Simulation summary

1. LiCu$_{2}$Ge (#225): DFT-PBEsol softest optical mode frequency at q = 0 (negative if unstable) 127.2 cm-1, average linear thermal expansion coefficient at 300 K 20.81 ppm/°C, macroscopic Grüneisen parameter at 300 K 2.112, C$_{p}$ at 300 K 94.48 J/(mol K), entropy at 298.15 K 128.68 J/(mol K)
2. Ca$_{2}$Ir (#225): DFT-PBEsol softest optical mode frequency at q = 0 (negative if unstable) 145.2 cm-1, average linear thermal expansion coefficient at 300 K 12.89 ppm/°C, macroscopic Grüneisen parameter at 300 K 1.287, C$_{p}$ at 300 K 74.52 J/(mol K), entropy at 298.15 K 119.25 J/(mol K)